1. Sn₂Ag in I4/mcm, #140: DFT-r2SCAN lowest optical phonon at the zone centre (negative if imaginary) 14.20 cm⁻¹
2. Ti3Zn2Sn in P4/mmm, on the lattice of Ti3Zn2Ga: DFT-PBEsol lowest optical phonon at the zone centre (negative if imaginary) 97.76 cm⁻¹
3. L12 Rh₃Nb, under biaxial strain of -3% in the (110) plane: DFT-HSE06 lowest optical phonon at the zone centre (negative if imaginary) 137.5 cm⁻¹
4. CrSeTe in P3m1: rVV10 lowest optical phonon at the zone centre (negative if imaginary) 105.1 cm⁻¹
5. TiSi₄C₄Sn in Cm, #8: PET-MAD-S 1.6 (machine-learned potential) lowest optical phonon at the zone centre (negative if imaginary) 123.4 cm⁻¹
6. SnAgLa in P6₃mc, #186: DFT-r2SCAN lowest optical phonon at the zone centre (negative if imaginary) 63.89 cm⁻¹
7. BiYK₂S₄ in P2/m, #10, uniaxial strain ε = +1.5% along [100]: DFT-r2SCAN lowest optical phonon at the zone centre (negative if imaginary) 53.48 cm⁻¹
8. Sc₆O in P3̄1m, #162, uniaxial strain ε = -4.5% along [0001]: DFT-HSE06 lowest optical phonon at the zone centre (negative if imaginary) 158.4 cm⁻¹
9. GaZnAu₂Mg in P3m1, #156: PET-MAD-S 1.6 (machine-learned potential) lowest optical phonon at the zone centre (negative if imaginary) 56.32 cm⁻¹
10. TiNH in F-43m: SevenNet-0 (machine-learned potential) lowest optical phonon at the zone centre (negative if imaginary) 335.4 cm⁻¹
11. LaBa in P3̄m1, #164: DFT-PBEsol lowest optical phonon at the zone centre (negative if imaginary) 21.87 cm⁻¹
12. tricalcium tungstate (Ca₃WO₆) in P2₁/c, #14: DFT-r2SCAN lowest optical phonon at the zone centre (negative if imaginary) 76.76 cm⁻¹, mean electronic relative permittivity 4.044, long-wavelength refractive index (mean over directions) 2.011
13. MgCdSTe in Pmm2, #25: DFT-r2SCAN lowest optical phonon at the zone centre (negative if imaginary) 54.75 cm⁻¹
14. AlNi₂ in I4/mmm, #139: MACE-MPA-0 (machine-learned potential) lowest optical phonon at the zone centre (negative if imaginary) 176.4 cm⁻¹
15. InCu₇ in Fm3̄m, #225: DFT-PBEsol lowest optical phonon at the zone centre (negative if imaginary) 78.85 cm⁻¹
16. GaRhBa in P4/nmm, #129, using the SrRhGa cell parameters: DFT-HSE06 lowest optical phonon at the zone centre (negative if imaginary) 64.42 cm⁻¹